Calculated properties

When cubic strontium bismuth iron oxide (Sr₂BiFeO₆) (Fm3̄m, cubic) is calculated with r2SCAN+U, the cell volume is 533.6 Å³ and the number of atoms in the cell is 40.

We ran DFT-HSE06 on orthorhombic gadolinium cobalt germanide (GdCoGe₃) (Pmn2₁, orthorhombic) and found that its cell volume is 179.7 Å³, its number of formula units Z is 2 and its volume per atom is 17.97 Å³.